Simulation summary

r2SCAN run on LaCuP (space group #194) finished: density = 6.45 g/cm³, energy above competing phases = 86 meV/atom, cohesive energy = 4.87 eV/atom, states at Fermi level = 0.75 per eV per atom
r2SCAN+rVV10 run on olivine-type LiMgAsO4 finished: density = 3.79 g/cm³, energy above competing phases = 4 meV/atom, cohesive energy = 4.78 eV/atom
r2SCAN+rVV10 run on Ba2AgO2Cl (space group R-3m) finished: density = 4.87 g/cm³, energy above competing phases = 22 meV/atom, cohesive energy = 4.72 eV/atom
r2SCAN+rVV10 run on Cd3SbI3 (space group #25) finished: density = 5.12 g/cm³, cohesive energy = 2.05 eV/atom
r2SCAN+rVV10 run on KSr2YSe4 (space group #65) finished: density = 4.36 g/cm³, energy above competing phases = 8 meV/atom, cohesive energy = 4.71 eV/atom
r2SCAN+rVV10 run on CaLaCo4B4 (space group #123) finished: density = 6.02 g/cm³, cohesive energy = 5.55 eV/atom, states at Fermi level = 0.34 per eV per atom
r2SCAN run on CaSi2 (space group #65) finished: density = 2.57 g/cm³, energy above competing phases = 85 meV/atom, cohesive energy = 4.15 eV/atom, states at Fermi level = 0.35 per eV per atom [lab value: CaSi2 (R-3m): density 2.5 g/cm³ (298 K)]
PBE run on HfRe2 (space group P63/mmc) finished: density = 17.58 g/cm³, energy above competing phases = -115 meV/atom, cohesive energy = 7.75 eV/atom, states at Fermi level = 0.76 per eV per atom
r2SCAN run on KNb3Se6 (space group #182) finished: density = 4.81 g/cm³, cohesive energy = 4.70 eV/atom, states at Fermi level = 0.62 per eV per atom
r2SCAN run on MgIrGa (space group Fdd2) finished: density = 10.66 g/cm³, cohesive energy = 4.35 eV/atom, states at Fermi level = 0.10 per eV per atom
PBE run on BaPtGe (space group #198) finished: density = 8.41 g/cm³, energy above competing phases = -180 meV/atom, cohesive energy = 4.63 eV/atom, states at Fermi level = 0.22 per eV per atom
r2SCAN run on Sc2Ni2Pb (space group #127) finished: density = 7.93 g/cm³, energy above competing phases = 24 meV/atom, cohesive energy = 4.51 eV/atom, states at Fermi level = 0.75 per eV per atom
r2SCAN run on CaTh2Co2 (space group #166) finished: density = 7.51 g/cm³, cohesive energy = 4.69 eV/atom
r2SCAN+U run on BaSrMn2O6 (space group #225) finished: density = 6.24 g/cm³, energy above competing phases = 105 meV/atom
r2SCAN run on ThIrSn (space group #189) finished: density = 13.24 g/cm³, cohesive energy = 6.41 eV/atom, states at Fermi level = 0.22 per eV per atom
r2SCAN run on BeSi2As2 (space group I41/amd) finished: density = 3.72 g/cm³, energy above competing phases = 20 meV/atom, cohesive energy = 3.99 eV/atom
r2SCAN run on NaMn4O8 (space group #216) finished: density = 4.43 g/cm³, cohesive energy = 4.78 eV/atom, states at Fermi level = 0.24 per eV per atom
r2SCAN run on BaSc2OF6 (space group #38) finished: density = 4.25 g/cm³, cohesive energy = 5.99 eV/atom
r2SCAN run on NpCoB4 (space group I4/mmm) finished: density = 9.41 g/cm³, energy above competing phases = -14 meV/atom, cohesive energy = 6.16 eV/atom, states at Fermi level = 0.40 per eV per atom
r2SCAN+U run on BaFe2O4 (space group Ama2) finished: density = 4.56 g/cm³ [lab value: BaFe2O4 (hexagonal, P63/mmc): density 4.78 g/cm³ (298 K, X-ray)]
PBE run on SrCr2As2 (space group #139) finished: density = 5.59 g/cm³, energy above competing phases = 21 meV/atom, cohesive energy = 3.65 eV/atom, states at Fermi level = 0.53 per eV per atom
r2SCAN run on VZn3 (space group P4/mmm) finished: density = 7.38 g/cm³, cohesive energy = 2.38 eV/atom, states at Fermi level = 0.40 per eV per atom
PBEsol run on Sc2Zr3S7 (space group #2) finished: density = 4.23 g/cm³, states at Fermi level = 0.39 per eV per atom
r2SCAN run on AcWN3 (space group #161) finished: density = 11.07 g/cm³, energy above competing phases = -81 meV/atom, cohesive energy = 6.37 eV/atom